Simulation summary

CaLaNiH5 (I4mm); DFT (r2SCAN); decomposition energy (negative if stable): 41 meV/atom; N(E<sub>F</sub>): 0.11 per eV per atom
monoclinic SiAs<sub>2</sub>S<sub>5</sub> (C2, no. 5); DFT (r2SCAN); ΔE<sub>f</sub>: -0.36 eV per atom